## Fe8Co [I4/mmm]
r²SCAN results
distance to the convex hull: 2 meV atom⁻¹
cohesive energy (E_coh): 4.73 eV/atom
D(EF): 0.71 per eV per atom
unrenormalized Sommerfeld coefficient γ0: 14.94 mJ/(mol K²)
mass density: 8.01 g/cc